Calculated properties

Crystal & Symmetry & Functional & Result \\
\hline
AlAs$_{2}$Ga$_{4}$P$_{3}$ & Cm, monoclinic & GFN1-xTB (tight binding) & volume of the conventional unit cell 453.7 Å³; number of formula units Z 2 \\
orthorhombic Cu$_{2}$GeMnSe$_{4}$ & - & r2SCAN & volume of the conventional unit cell (16 atoms) 357.3 Å³ \\
LaPdSb & P6$_{3}$/mmc, hexagonal & r2SCAN & volume of the conventional unit cell 153.8 Å³; number of atoms in the cell 6; volume per atom 25.63 Å³ \\
ZrTiO4 & Pmma & PBEsol & volume of the conventional unit cell 153.3 Å³; number of atoms in the cell 12 \\
C$_{3}$Ga$_{2}$Hf$_{5}$ & R-3m, rhombohedral & PBEsol & volume of the conventional unit cell (hexagonal axes, Z = 3) 455.7 Å³ \\
BaCuSi & P6$_{3}$/mmc, hexagonal & HSE12s+SOC & volume of the conventional unit cell 154.6 Å³; number of atoms in the cell 6 \\
Hf7ZrFe2Ni2As4 & Cm & r2SCAN & volume of the conventional unit cell (32 atoms) 551.1 Å³ \\
La14Bi4O12S15 & C2/m & r2SCAN+rVV10 & volume of the conventional unit cell (90 atoms) 2003 Å³ \\
CuPt$_{2}$Y & P4/mmm, tetragonal & r2SCAN & volume of the conventional unit cell (Z = 1) 66.76 Å³; volume per atom 16.69 Å³ \\
CuF$_{6}$Zr & I4/m, tetragonal & MACE-MPA-0 (machine-learned potential) & volume of the conventional unit cell 273.8 Å³; number of atoms in the cell 16 \\
PdSi & I4/mcm, tetragonal & PET-OMAD-S (machine-learned potential) & volume of the conventional unit cell (Z = 8) 307.7 Å³; volume per atom 19.23 Å³ \\
O$_{4}$TiV & Cmmm, orthorhombic & PET-OMat-S (machine-learned potential) & volume of the conventional unit cell (12 atoms) 126.1 Å³ \\
P$_{16}$Ru$_{15}$Sr$_{8}$ & P-4m2, tetragonal & r2SCAN & volume of the conventional unit cell 731.6 Å³; number of atoms in the cell 39 \\
CaO$_{9}$Sr$_{3}$Ta$_{2}$ & P-3m1, trigonal & OFR2 & volume of the conventional unit cell 209.6 Å³; number of atoms in the cell 15; volume per atom 13.98 Å³ \\
rocksalt SbSc & Fm-3m, cubic & HSE06 & volume of the conventional unit cell 202.0 Å³; number of formula units Z 4 \\
CaHgSb & P-62m, hexagonal & PBEsol & volume of the conventional unit cell 243.2 Å³; number of formula units Z 3 \\
CTiY & P4/nmm, tetragonal & PBEsol & volume of the conventional unit cell (6 atoms) 102.9 Å³; volume per atom 17.14 Å³ \\
HfLaO$_{6}$Sb & P-31c, trigonal & PBE & volume of the conventional unit cell 265.9 Å³; number of formula units Z 2 \\
FeO$_{3}$Sc & P4mm, tetragonal & LDA+U & volume of the conventional unit cell (Z = 1) 57.93 Å³ \\
Cu$_{4}$Se$_{3}$Te & Pmn2$_{1}$, orthorhombic & r2SCAN & volume of the conventional unit cell 339.0 Å³; number of formula units Z 2 \\
Cu8Se3O & F-43m & r2SCAN+D4 & volume of the conventional unit cell 968.3 Å³; number of atoms in the cell 48; volume per atom 20.17 Å³ \\
PtPd3 & Pmm2 & r2SCAN+SOC & volume of the conventional unit cell (Z = 1) 60.24 Å³; volume per atom 15.06 Å³ \\
Ca5Al6 & Cmmm & r2SCAN+rVV10 & volume of the conventional unit cell 567.4 Å³; number of atoms in the cell 22 \\
BiF$_{12}$Na$_{2}$O$_{3}$TaTi$_{2}$ & Cc, monoclinic & r2SCANh & volume of the conventional unit cell (84 atoms) 1211 Å³ \\
PtS$_{4}$Sb$_{2}$ & C2/m, monoclinic & r2SCAN+rVV10 & volume of the conventional unit cell 703.1 Å³; number of atoms in the cell 28 \\
Cu$_{2}$O$_{16}$P$_{4}$Zn$_{3}$ & P1, triclinic & r2SCAN+U & volume of the conventional unit cell 286.2 Å³; number of atoms in the cell 25 \\
Au$_{4}$C$_{3}$ & R-3m, rhombohedral & PET-MAD-S 1.6 (machine-learned potential) & volume of the conventional unit cell (hexagonal axes) 325.8 Å³; number of atoms in the cell 21; volume per atom 15.51 Å³ \\
BNi & I4$_{1}$/amd, tetragonal & TM & volume of the conventional unit cell (16 atoms) 125.6 Å³ \\
BaSrZrTiO6 & P4mm & SevenNet-0 (machine-learned potential) & volume of the conventional unit cell (10 atoms) 139.7 Å³ \\
Mg5Sn3 & P4/mmm & HSEsol & volume of the conventional unit cell (8 atoms) 184.9 Å³ \\
hexagonal B$_{2}$Mg & - & optB88-vdW & volume of the conventional unit cell (Z = 1) 28.71 Å³ \\
NaS$_{2}$Tb & R-3m, rhombohedral & r2SCAN & volume of the conventional unit cell (hexagonal axes) 274.0 Å³; number of atoms in the cell 12; volume per atom 22.83 Å³ \\